Simulation summary

orthorhombic SrAu5Ge2 [No. 71] | r²SCAN | distance to the convex hull 46 meV per atom | E_coh per atom 3.65 eV per atom | electronic density of states at the Fermi level N(E_F) 0.28 per eV per atom | band value of the electronic specific heat coefficient 5.28 mJ/(mol K²) | density 12.26 g/cm^3 | heat of formation with spin-orbit effects included -0.320 eV per atom
monoclinic Rb3U2TiTe6 [No. 12] | r2SCAN+rVV10 | distance to the convex hull 23 meV per atom | E_coh per atom 4.03 eV per atom | electronic density of states at the Fermi level N(E_F) 0.11 per eV per atom | band value of the electronic specific heat coefficient 3.1 mJ/(mol K²) | density 5.88 g/cm^3 | heat of formation with spin-orbit effects included -1.139 eV per atom
tetragonal mercury selenide (HgSe) [No. 136] | r2SCAN+rVV10 | distance to the convex hull 71 meV per atom | E_coh per atom 1.91 eV per atom | electronic density of states at the Fermi level N(E_F) 0.006 per eV per atom | band value of the electronic specific heat coefficient 0.026 mJ/(mol K²) | density 7.60 g/cm^3 | heat of formation with spin-orbit effects included -0.195 eV per atom; vs lab value: HgSe (F-43m): cohesive energy = 1.82 eV per atom (298 K); HgSe (sphalerite, F-43m): density = 8.239 g/cm³ (298 K, X-ray density), formation enthalpy = -58.6 kJ/mol
Sr2Ca6La [P-6m2] | r²SCAN | distance to the convex hull 54 meV per atom | E_coh per atom 2.17 eV per atom | electronic density of states at the Fermi level N(E_F) 0.67 per eV per atom | band value of the electronic specific heat coefficient 14.31 mJ/(mol K²) | density 2.24 g/cm^3